DFT results

crystal & symmetry & case & functional & remark & E$_{sol}$ relative to the pure solute element [eV] \\
\hline
cubic Ti$_{7}$SiN$_{8}$ & No. 225 & dilute limit of V doping & DFT-r2SCAN & it replaces Si; with a chemical potential of 0.0 eV for the replaced atom & -3.52 \\
θ-TaN & No. 187 & dilute Y on the Ta site & DFT-r2SCAN & with a chemical potential of -1.59 eV for the replaced atom & 0.19 \\
CuAu-type NiPt & - & dilute limit of Mg doping & DFT-r2SCAN & it replaces Ni; with a chemical potential of -0.16 eV for the replaced atom & -1.60 \\
tetragonal LaRh$_{2}$Ge$_{2}$ & No. 139 & dilute limit of As doping & DFT-r2SCAN & it replaces Ge; with a chemical potential of -1.11 eV for the replaced atom & -1.23 \\
rhombohedral Ca$_{2}$Zn$_{15}$Ga$_{2}$ & No. 166 & dilute limit of Mn doping & DFT-r2SCAN & it replaces Zn; with a chemical potential of -0.11 eV for the replaced atom & -0.14 \\
rhombohedral Ba$_{4}$Rh$_{3}$NbO$_{12}$ & No. 166 & dilute limit of Al doping & DFT-r2SCAN & it replaces Rh; with a chemical potential of -1.62 eV for the replaced atom & -7.05 \\
B1 TaC & - & dilute limit of Fe doping & DFT-r2SCAN & it replaces Ta; with a chemical potential of -1.38 eV for the replaced atom & 1.32 \\
CrB-type VB & Cmcm & dilute Si solute & DFT-r2SCAN & it replaces B; with a chemical potential of -1.53 eV for the replaced atom & 0.77 \\